DFT-HSE06 predicts that TiGe3O8 (space group Pmmm) has a magnetic moment of 0.00 μB/formula unit.
DFT-r2SCAN predicts that TiBe2Ga (space group Fm-3m) has a magnetic moment of 0.00 μB/formula unit.
DFT-PBE predicts that Na5Hg3 (space group P63/mcm) has a magnetic moment of 0.00 μB/formula unit.
HSE03 predicts that FeCu (space group P4/mmm) has a magnetic moment of 3.03 μB/formula unit.